DFT results

CsTiO6Cl (P312) | QSGW | calculated band-gap energy 4.7 eV
monoclinic Li2PuF8 (C2/m) | r²SCAN | magnetic polarization J 0.17 T
orthorhombic CaRhCu (Imma) | r2SCAN+rVV10 | crystal density 6.83 g/cm^3 | energy above the lowest-energy combination of other phases -19 meV per atom | cohesive energy (E_coh) 4.39 eV atom⁻¹ | electronic density of states at the Fermi level N(EF) 0.63 per eV per atom
Rb2TeS (Pnma) | r2SCAN+rVV10 | energy above hull (E_hull) 2 meV per atom | cohesive energy (E_coh) 2.89 eV atom⁻¹ | crystal density 3.85 g/cm^3 | ΔEf with SOC -1.075 eV atom⁻¹
rhombohedral MgIn2GeO6 (R3) | r²SCAN | elastic constant C15 5.7 GPa
chalcopyrite ZnSiSb2, substitutional phosphorus on the silicon site (PSi) | r2SCAN+rVV10 with HSE06 band edges | (+/0) charge transition level above the VBM 0.65 eV | (+/0) charge transition level below the CBM 0.53 eV | (0/-) charge transition level above the VBM 0.91 eV | (0/-) charge transition level below the CBM 0.26 eV
hexagonal YRh3Si2 (P6/mmm), p-type conduction | HSE06 with spin–orbit coupling | absolute Seebeck coefficient S(T = 600 K) at doping level N = 1e+18 cm⁻³ -4 uV/K | absolute Seebeck coefficient S(T = 600 K) at doping level N = 1e+19 cm⁻³ -4 uV/K | absolute Seebeck coefficient S(T = 600 K) at doping level N = 1e+20 cm⁻³ -4 uV/K | absolute Seebeck coefficient S(T = 600 K) at doping level N = 1e+21 cm⁻³ -1 uV/K
monoclinic Ga2ThI6 (P2_1/c) | r2SCAN+rVV10 | crystal density 5.17 g/cm^3 | energy above the lowest-energy combination of other phases 36 meV per atom | cohesive energy (E_coh) 3.23 eV atom⁻¹
Mn2Si (Pnma) | r²SCAN | bulk elastic modulus 144 GPa
orthorhombic Cu4Au3 (Immm) | r²SCAN | elastic constant C11 220 GPa | elastic constant C12 139 GPa | elastic constant C13 129 GPa | elastic constant C22 169 GPa | elastic constant C23 155 GPa | elastic constant C33 203 GPa
tetragonal BaRh2SnGe (I4mm) | r²SCAN | intensity reflection coefficient at 450 nm 46 % | intensity reflection coefficient at 550 nm 45 % | intensity reflection coefficient at 633 nm 48 % | intensity reflection coefficient at 650 nm 50 %
a-Ge20Te38Se42 | r2SCAN+rVV10 (remark: a learned potential made the glass) | mean Born charge of Ge 2.44 e | mean Born charge of Se -1.27 e | mean Born charge of Te 0.12 e